Calculated properties

At the r²SCAN level, orthorhombic LaCrS3 (space group Pnma, #62) shows a calculated smallest direct band-gap energy E_g,dir of 0.69 eV.
According to r²SCAN, orthorhombic CuAlSnS4 (space group Imma, #74) has a formation enthalpy of -0.8 eV/atom.
According to r2SCAN+rVV10, monoclinic Ba2Au2Bi3 (space group C2/m, #12) has a Drude plasma frequency of 3.08 eV, an RMS Fermi velocity of 5.98 ×10⁵ m/s, a ρ_0λ product of 33.1 ×10⁻¹⁶ Ω m², a lowest Drude plasma frequency of 2.34 eV, an ω_p,max of 3.69 eV and a ρλ product along the best axis of 24.3 ×10⁻¹⁶ Ω m².
At the EAM (force field) level, L10 NiFe (space group P4/mmm, #123) (+1.5% strain applied along the [100] axis) shows a wavenumber of the lowest-lying optical phonon at the Brillouin zone centre (negative if imaginary) of 387.6 cm-1.
At the r2SCAN+rVV10 shifted to the HSE06 gap level, rhombohedral ordered SrTe0.5Se0.5 (space group R-3m, #166) shows a calculated absorption onset relative to the band gap of 0.70 eV, an E_onset (direct absorption, α = 10/μm) of 3.48 eV, a direct optical absorption coefficient α at λ = 589 nm of 0.00 per μm and a maximum theoretical PV efficiency for a 0.5-micrometer-thick absorber (direct absorption only) of 2.0 %.
At the r²SCAN level, tetragonal VSiAs (space group P4/nmm, #129) shows an absorptive part ε_2 of the interband dielectric function averaged from 800 to 2500 nm of 18.
At the r2SCAN+rVV10 level, tetragonal CsNi20Sn4Te8 (space group P4/mmm, #123) (remark: the magnetic order is undecided) shows a maximum on-site magnetic moment of 0.15 μ_B, a saturation magnetisation μ_0M_s of 0.04 T, a modulus of the electron spin polarization P(E_F) of 6 % and a ferromagnetic stabilization energy relative to the lowest competing magnetic order of 0.0 meV per magnetic atom.
According to r2SCAN+rVV10, Ca4Bi2S (space group I4/mmm) has a principal component of the electric field gradient at the bismuth site of -25.5 ×10²¹ V/m², a quadrupole asymmetry parameter for bismuth of 0.00, an unsigned quadrupole coupling constant (QCC) of Bi of 260 MHz, a highest Bi NQR frequency of 43.4 MHz, a principal component of the electric field gradient at the sulfur site of 4.20 ×10²¹ V/m² and a quadrupole asymmetry parameter for sulfur of 0.00.
At the r2SCAN+rVV10 level, orthorhombic Ba3SeS2 (space group Immm, #71) shows an isochoric specific heat capacity (298 K) of 0.261 J g⁻¹ K⁻¹.
According to r²SCAN, Sr2Zn7Ga (space group P-4m2) has a formation enthalpy of -0.3 eV/atom.
According to r²SCAN, orthorhombic Mo5Ga2 (space group Pmmm, #47) (spin-unpolarized) has a D_calc of 9.79 g/cm³, an energy of cohesion of 4.99 eV/atom and a total density of states (TDOS) at E_F of 0.468 per eV per atom.
At the r2SCAN+U level, tetragonal BaSrCu2O4 (space group P42/nnm, #134) shows a magnetic moment per atom of 0.0 μB per atom.
At the r2SCAN+D3(BJ) level, a sheet of InGeTe (space group R-3m) (1 layer) shows a cleaving energy of 0.3 J/m².
At the PBEsol+DMFT at 600 K level, jacobsite (MnFe2O4) shows a magnetic-ion PDOS normalized to the total DOS at the poorer DMFT gap edge (0 when the gap is absent or determined by a wide band) of 44 %.
At the r2SCAN+U level, ZnMnGeO4 (space group Pnma) shows a modulus of elasticity in shear of 47.7 GPa, a Young's modulus (Y) of 127 GPa, a Poisson ratio (ν) of 0.33, a D_calc of 5.19 g/cm³, a bulk modulus B of 125 GPa and a universal anisotropy index A^U of 0.42.
According to r²SCAN, monoclinic Zn4V2O9 (space group P21, #4) (remark: signs depend on the cell's orientation) has a r32 of 0.36 pm/V and a r43 of 0.26 pm/V.
At the r²SCAN level, ScPd2Ga2 (space group Pmmn) shows a volume per atom of 17 A^3/atom.
At the r²SCAN level, hexagonal Co3Ru (space group P63/mmc, #194) shows a saturation magnetisation μ_0M_s of 1.63 T and a P(E_F) of -32 %.
At the r2SCAN+rVV10 level, monoclinic C9H5AsS2 (space group P21/c, #14) shows an energy above the convex hull of 274 meV atom⁻¹, an energy of cohesion of 5.16 eV/atom and a D_calc of 1.97 g/cm³.
At the r2SCAN+rVV10 level, TbZn(100) (Pm-3m) deposited on Ca4P2O(001) (I4/mmm) shows a shortest interatomic distance across the interface of 2.35 Å and a dipole-induced potential shift at the interface of 1.54 eV.
According to r²SCAN, the (0 0 1) surface plane of monoclinic SmTiO3Cl (space group C2/m, #12) (Cl termination above Sm, from the bulk band edges) (remark: 4f levels left out) has a surface EA of 3.9 eV.
At the r2SCAN+U+rVV10 shifted to the HSE06 gap level, tetragonal Cs2CrCl2F4 (space group I4/mmm, #139) shows a real part of the refractive index at 589 nm with the electric field perpendicular to c of 1.68 and a refractive index along the c axis at 589 nm of 1.80.
At the r²SCAN level, tetragonal MgZrPd2Ag2In2 (space group P-4m2, #115) shows a n(In 5s) per atom summed over filled states of 1.3, a normalized first moment of the occupied In 5s projected density of states about E_F of -6.29 eV, a n(In 5p) per atom summed over filled states of 2.8 and a normalized first moment of the occupied In 5p projected density of states about E_F of -2.92 eV.
According to HLE16, a substitutional P impurity at the Se site (site 3 of 7) in trigonal ordered ZnS0.125Se0.875 (space group P3m1, #156) (1 out of 21) has a calculated largest energy gap near the Fermi level of 2.520 eV and a calculated energy gap between occupied and unoccupied states of 0.000 eV.
According to r²SCAN, tetragonal La2CrC2 (space group P42/mnm, #136) has a La-5d N(E_F) per eV per La atom of 0.22, a La-4f N(E_F) per eV per La atom of 0.054, a Cr-3d N(E_F) per eV per Cr atom of 0.51 and a C-2p N(E_F) per eV per C atom of 0.074.
At the r²SCAN level, alpha-LaB3O6 shows an isochoric specific heat capacity (298 K) of 0.533 J g⁻¹ K⁻¹.
According to r2SCAN+rVV10, ErSb(100) (Fm-3m) deposited on NdPdBi(100) (F-43m) has a shortest interatomic distance across the interface of 2.76 Å and a dipole-induced potential shift at the interface of 0.32 eV.
According to r2SCAN+rVV10, amorphous HfO2-Nb2O5-ZrO2 (25 mol% ZrO2 and 13.6 mol% Nb2O5, balance HfO2) (remark: a learned potential made the glass) has an optical dielectric constant of 4.73 and a zero-frequency dielectric constant of 22.5.
According to r²SCAN, a small hole polaron in monoclinic Ba2Sn3O8 (space group C2/m, #12) has an E_ST of 0.63 eV, a level position above the VBM of 1.85 eV and a structural distortion energy ΔE_dist of 1.22 eV.
At the mBEEF level, a substitutional Bi impurity at the Sb site in hexagonal Sc3Hf2Sb3 (space group P63/mcm, #193) (1 out of 12) shows a density of states within about 0.4 eV of the Fermi energy of 0.618 states/eV per atom.
At the r²SCAN level, Y2ScMg3 (space group P4/mmm) shows a m(Y) of -0.04 μ_B and a m(Sc) of 0.21 μ_B.
At the r²SCAN level, orthorhombic V3MnRu4 (space group Pmmm, #47) shows a magnetic moment per atom of 0.0 μB per atom.